Computed values

Crystal  Space group  Theory  Result
monoclinic Sr₂Ag₆ZnIn  C2/m, monoclinic  r²SCAN  E_hull 102 meV per atom; atomization energy per atom 2.63 eV/atom; total density of states (TDOS) at E_F 0.42 per eV per atom; bare electronic specific heat coefficient γ 9.9 mJ/(mol K²); ρ 6.76 g/cc
La5Zn4Ge  P4/mmm  r²SCAN  E_hull 72 meV per atom; atomization energy per atom 3.36 eV/atom; total density of states (TDOS) at E_F 0.93 per eV per atom; bare electronic specific heat coefficient γ 22.0 mJ/(mol K²); ρ 6.42 g/cc
rhombohedral Ba₂Pd₆InB  R3̄m, rhombohedral  r²SCAN  E_hull 39 meV per atom; atomization energy per atom 4.29 eV/atom; total density of states (TDOS) at E_F 0.41 per eV per atom; bare electronic specific heat coefficient γ 9.7 mJ/(mol K²); ρ 8.38 g/cc
rhombohedral Sr₂CaPd₇Pt₂  R3̄m, rhombohedral  r²SCAN  E_hull 95 meV per atom; atomization energy per atom 4.35 eV/atom; total density of states (TDOS) at E_F 0.81 per eV per atom; bare electronic specific heat coefficient γ 22.8 mJ/(mol K²); ρ 9.80 g/cc; formation energy per atom including spin-orbit coupling -0.530 eV/atom
tetragonal BaFeRhP₂  I4̄m2, tetragonal  r²SCAN  E_hull 19 meV per atom; atomization energy per atom 4.72 eV/atom; total density of states (TDOS) at E_F 0.75 per eV per atom; bare electronic specific heat coefficient γ 8.85 mJ/(mol K²); ρ 6.06 g/cc
orthorhombic Fe₂CoAl₂B₂  Cmmm, orthorhombic  r²SCAN  E_hull 6 meV per atom; atomization energy per atom 5.18 eV/atom; total density of states (TDOS) at E_F 0.27 per eV per atom; bare electronic specific heat coefficient γ 4.48 mJ/(mol K²); ρ 5.94 g/cc
monoclinic Ag₇V₁₆O₄₀  Cm, monoclinic  r2SCAN+U  E_hull 1 meV per atom; total density of states (TDOS) at E_F 0.06 per eV per atom; bare electronic specific heat coefficient γ 8.2 mJ/(mol K²); ρ 4.79 g/cc
tetragonal Cu₂GeSe₄  I4̄2m, tetragonal  r²SCAN  E_hull 67 meV per atom; atomization energy per atom 3.33 eV/atom; total density of states (TDOS) at E_F 0.80 per eV per atom; bare electronic specific heat coefficient γ 13.23 mJ/(mol K²); ρ 5.42 g/cc